ScMg4Pt15 (P4/mmm); r²SCAN; absorptive part of the interband relative permittivity at 3 eV: 14; absorptive part of the interband relative permittivity at 5 eV: 6.3
Na3Sr3AsSb2 (P-62m), on the lattice of Na3Ba3AsSb2; HSE06; computed minimum vertical band gap: 1.246 eV